DFT results

| Compound | Symmetry | Theory | Result |
|---|---|---|---|
| Li3Be2B4 | C2/m | DFT (PBE) | volume of the unit cell (Z = 2) 175.3 Å³ |
| alpha-elemental tin | Fd-3m | BLYP | unit-cell volume 319.7 Å³; number of atoms in the cell 8 |